When monoclinic CsI4KNi in #11 is calculated with r²SCAN+U+rVV10, the mean field temperature is 27 K, the Curie Weiss temperature is -26 K, the magnon bandwidth is 6.9 meV and the fastest magnon speed is 7.8 km/s. When RbMn3AlO8 in Cm is calculated with r²SCAN+U, the mean field temperature is 108 K, the magnon bandwidth is 36 meV and the slowest magnon speed is 0.78 km/s.